Simulation summary

formula, space group, theory, result
Sc4AgAl3, P4/mmm, DFT (r2SCAN), conventional cell volume (8 atoms) 155.6 Å³
LiCu₂SbS₄, "I-42m, tetragonal", DFT (r2SCAN), conventional cell volume 321.5 Å³; number of atoms in the cell 16; volume per atom 20.09 Å³
CuSn₂SbBr₈, "P4mm, tetragonal", rev-vdW-DF2, conventional cell volume 384.5 Å³; number of formula units Z 1
Y2AgGa2, P4/mbm, DFT (r2SCAN), conventional cell volume 219.6 Å³; number of atoms in the cell 10